First-principles data

Calculations on the Cl1 Cu3 S3 Te1(11-20) surface in R3m, No. 160 (CuTeSCl termination above Cu, from the bulk band edges) with HSE06 yield a surface ionization potential of 6.16 eV.